{"compound": "ordered In0.5Ga0.25Al0.25As", "space_group": "No. 156", "method": "PBEsol", "cell volume [Å³]": 208.9, "number of atoms in the cell": 8, "volume per atom [Å³]": 26.11}
{"compound": "MnB2VO6", "space_group": "No. 148", "method": "PBEsol", "unit cell volume (hexagonal axes, 30 atoms) [Å³]": 268.4, "volume per atom [Å³]": 8.946}
{"compound": "Sb2SeSTe", "space_group": "No. 9", "method": "LDA", "remark": "doubtful: it relaxed to a cell whose proportions differ from the given one's by over 8%", "cell volume V (20 atoms) [Å³]": 559.4}
{"compound": "TiGe", "space_group": "F-43m", "method": "PBE", "cell volume V (Z = 4) [Å³]": 199.7}
{"compound": "Li2HgPb", "space_group": "F-43m", "method": "r²SCAN+rVV10", "unit cell volume [Å³]": 327.2, "number of formula units Z": 4}
{"compound": "Sr2Mg3Hg5", "space_group": "P4/mbm", "method": "r2SCAN", "volume of the conventional unit cell (20 atoms) [Å³]": 499.2}
{"compound": "tungsten mononitride (WN)", "space_group": "No. 194", "method": "PET-MAD-S 1.6 (machine-learned potential)", "unit cell volume [Å³]": 40.10, "number of atoms in the cell": 4}
{"compound": "Ba2CaRuSb3", "space_group": "No. 47", "method": "r2SCAN", "cell volume V [Å³]": 213.4, "number of formula units Z": 1}
{"compound": "AgAuTeSe3", "space_group": "No. 11", "method": "r²SCAN+rVV10", "cell volume (Z = 2) [Å³]": 299.3}
{"compound": "wurtz-kesterite Ag2ZnSiS4", "method": "r2SCAN", "conventional cell volume (Z = 2) [Å³]": 333.6}
{"compound": "Ba4Zr3Se10", "space_group": "No. 139", "method": "r2SCAN", "unit cell volume [Å³]": 1024, "number of formula units Z": 2, "volume per atom [Å³]": 30.12}
{"compound": "Ta2Fe3Ge", "space_group": "No. 194", "method": "r2SCAN", "conventional cell volume (Z = 2) [Å³]": 163.6}
{"compound": "La(CN2)Cl", "space_group": "No. 11", "method": "r2SCAN", "unit cell volume [Å³]": 160.8, "number of atoms in the cell": 10}
{"compound": "ordered AlP0.2As0.8", "space_group": "No. 44", "method": "PBEsol", "unit-cell volume [Å³]": 448.0, "number of atoms in the cell": 20}
{"compound": "Mo4SiC2P", "space_group": "No. 187", "method": "SCAN+rVV10", "cell volume V [Å³]": 101.0, "number of formula units Z": 1}
{"compound": "ordered HgS0.6Te0.4", "space_group": "No. 160", "method": "PBE", "volume of the unit cell (hexagonal axes) [Å³]": 921.6, "number of atoms in the cell": 30, "volume per atom [Å³]": 30.72}
{"compound": "ordered Si0.5Ge2.5P4", "space_group": "No. 6", "method": "r2SCAN", "conventional cell volume [Å³]": 318.7, "number of atoms in the cell": 14}
{"compound": "Al3BiTe2", "space_group": "No. 139", "method": "PBEsol", "unit cell volume [Å³]": 295.1, "number of formula units Z": 2}
{"compound": "nickel(II) dichromate (NiCr2O7)", "space_group": "No. 88", "method": "r²SCAN+U", "conventional cell volume (Z = 16) [Å³]": 2829}
{"compound": "ytterbium vanadate (YbVO4)", "space_group": "No. 141", "method": "PBEsol", "unit-cell volume [Å³]": 302.0, "number of formula units Z": 4}
{"compound": "CaBeO2", "space_group": "No. 122", "method": "r2SCAN", "conventional cell volume (Z = 4) [Å³]": 161.6}
{"compound": "InSi5", "space_group": "No. 123", "method": "LAK", "cell volume [Å³]": 101.5, "number of formula units Z": 1}
{"compound": "MgFe2SnO6", "space_group": "No. 146", "method": "r²SCAN+U", "cell volume (hexagonal axes, Z = 3) [Å³]": 321.3}
{"compound": "SrMg2Sb2", "space_group": "No. 164", "method": "PET-OMat-S (machine-learned potential)", "unit cell volume [Å³]": 154.1, "number of formula units Z": 1}